DFT results

At the r2SCAN+rVV10 level, Ba3V2O8(0001) [R-3m] on GaPO4(0001) [P3_121] shows a work of separation of 1.54 J/m², a shortest distance across of 1.85 Å and an interface dipole of -3.47 eV.
At the r2SCAN+rVV10 level, ZrSe3(001) [P2_1/m] on La2Zr2O7(110) [Fd-3m] shows a work of separation of 0.28 J/m², a shortest distance across of 3.07 Å and an interface dipole of -0.19 eV.
At the r2SCAN+rVV10 level, the Re(0001)–HfN(001) interface shows a work of separation of 3.53 J/m², a work of adhesion (at most twice the metal's surface energy) of 3.53 J/m², a contact angle of 84.1 degrees and a spacing of 2.39 Å.
At the r2SCAN+rVV10 level, I4/mmm HfH2(101) on P63/mmc Zn(0001) shows a work of separation of 1.48 J/m², a shortest distance across of 1.99 Å and a contact potential of -0.43 eV.
According to r2SCAN+rVV10, RbAu(110) [Pm-3m] on HfO2(10-1) [P2_1/c] has a work of separation of 0.87 J/m², a shortest distance across of 2.63 Å and an interface dipole of -1.13 eV.
At the r2SCAN+rVV10 level, Pmmn Ag3Sn(001) on Pnma GeSe(100) (remark: this method failed a lab check: work of separation) shows a work of separation of 0.62 J/m².
According to r2SCAN+rVV10, Fm-3m RbI(110) on P42/mnm TiO2(110), fit 2 has a work of separation of 0.379 J/m², a shortest distance across of 2.73 Å and an interface dipole of -1.06 eV.
According to r2SCAN+rVV10, CuAu3(100) [Pm-3m] on Sr3Sn2O7(100) [Cmcm] (remark: this method failed a lab check: work of separation) has a work of separation of 1.12 J/m².
At the r2SCAN+rVV10 level, P42/mnm RuO2(100) on Fm-3m CaO(100) (remark: this method failed a lab check: work of separation) shows a work of separation of 0.555 J/m².
According to r2SCAN+rVV10, Au(100) [Fm-3m] on CoAsS(010) [Pca2_1] (remark: this method failed a lab check: work of separation) has a work of separation of 1.36 J/m².
At the r2SCAN+rVV10 level, CoSi2(111) [Fm-3m] on Co(0001) [P6_3/mmc] shows a work of separation of 3.77 J/m², a shortest distance across of 2.22 Å and a contact potential of 0.144 eV.
At the r2SCAN+rVV10 level, Aem2 Ta3S2(010) on C2/c Cu6Sn5(001) shows a work of separation of 0.66 J/m², a shortest distance across of 2.23 Å and a contact potential of 0.47 eV.